crystal & symmetry & case & theory & remark & result \\
\hline
rhombohedral KPt₂S₃ & R3̄m, rhombohedral & p-type transport & HSE06 + SOC & - & highest power factor over relaxation time (300 K) 16 ×10¹⁰ W/(m K² s); highest power factor over relaxation time (600 K) 20 ×10¹⁰ W/(m K² s); highest power factor over relaxation time (900 K) 22 ×10¹⁰ W/(m K² s) \\
rhombohedral ZnAlPSe & R3m, rhombohedral & p-type transport & r²SCAN + SOC & - & highest power factor over relaxation time (with a coefficient of at least 100 microvolt per K, 300 K) 11 ×10¹⁰ W/(m K² s) \\
tetragonal copper(I) tetrathiomolybdate & P4̄2m, tetragonal & n-type conduction & HSE06 + SOC & - & highest power factor over relaxation time (with a coefficient of at least 100 microvolt per K, 300 K) 12 ×10¹⁰ W/(m K² s) \\
orthorhombic BaSr₄S₅ & Immm, orthorhombic & n-type conduction & r²SCAN + SOC & - & highest power factor over relaxation time (300 K) 9.4 ×10¹⁰ W/(m K² s); highest power factor over relaxation time (600 K) 26 ×10¹⁰ W/(m K² s); highest power factor over relaxation time (900 K) 48 ×10¹⁰ W/(m K² s) \\
kesterite-type copper zinc germanium selenide & - & n-type conduction & HSE06 + SOC & - & highest power factor over relaxation time (with a coefficient of at least 100 microvolt per K, 300 K) 1.6 ×10¹⁰ W/(m K² s) \\
Zn2Ge2As3P & C2 & holes & r²SCAN + SOC & The undoped crystal's own electrons and holes change the coefficient by 10 μV/K or more up to 10¹⁸ per cm³ at 900 K, and the second set's often at heavier doping and lower temperature too. Those values hang on the gap, and on giving electrons and holes the same relaxation time. r2SCAN usually makes a gap too narrow. HSE06 gives these bands a gap of 1.30 eV & highest power factor over relaxation time (300 K) 9.5 ×10¹⁰ W/(m K² s); highest power factor over relaxation time (600 K) 33 ×10¹⁰ W/(m K² s); highest power factor over relaxation time (900 K) 63 ×10¹⁰ W/(m K² s) \\
monoclinic Na₂S₄O₆·2H₂O & C2, monoclinic & n-type conduction & r²SCAN + SOC & - & highest power factor over relaxation time (300 K) 21 ×10¹⁰ W/(m K² s); highest power factor over relaxation time (600 K) 27 ×10¹⁰ W/(m K² s); highest power factor over relaxation time (900 K) 30 ×10¹⁰ W/(m K² s) \\
monoclinic potassium fluoroselenite & P2₁/m, monoclinic & n-type conduction & r²SCAN + SOC & - & highest power factor over relaxation time (300 K) 22 ×10¹⁰ W/(m K² s); highest power factor over relaxation time (600 K) 54 ×10¹⁰ W/(m K² s); highest power factor over relaxation time (900 K) 73 ×10¹⁰ W/(m K² s) \\
C12H16Br2N2Na2O7S2 & C2 & electrons & r²SCAN + SOC & The electrons are so heavy that they may hop rather than move in bands, which the calculation assumes & highest power factor over relaxation time (300 K) 8.0 ×10¹⁰ W/(m K² s) \\
trigonal BaSrZn₂O₂Te₂ & P3m1, trigonal & n-type conduction & r²SCAN + SOC & - & highest power factor over relaxation time (with a coefficient of at least 100 microvolt per K, 300 K) 2.0 ×10¹⁰ W/(m K² s) \\
monoclinic Sc₂O₂(SeO₃) & P2₁/c, monoclinic & p-type transport & r²SCAN + SOC & The holes are so heavy that they may hop rather than move in bands, which the calculation assumes & highest power factor over relaxation time (300 K) 5.7 ×10¹⁰ W/(m K² s); highest power factor over relaxation time (600 K) 10 ×10¹⁰ W/(m K² s); highest power factor over relaxation time (900 K) 12 ×10¹⁰ W/(m K² s) \\
tetragonal Ba₃In₂O₅F₂ & I4/mmm, tetragonal & p-type transport & HSE06 + SOC & - & highest power factor over relaxation time (300 K) 10 ×10¹⁰ W/(m K² s); highest power factor over relaxation time (600 K) 20 ×10¹⁰ W/(m K² s); highest power factor over relaxation time (900 K) 28 ×10¹⁰ W/(m K² s) \\